{"compound": "Co3Ni", "space_group": "P4/mmm", "method": "RPA@PBEsol", "remark": "doubtful: it includes the strain energy of another functional's geometry", "formation energy from the elements [eV atom⁻¹]": 0.0}
{"compound": "CdInSbS", "space_group": "R3m", "system": "cadmium-site copper (CuCd), 1/7 substitution", "method": "PET-MAD-S 1.6 (machine-learned potential)", "substitution energy [eV]": 1.1}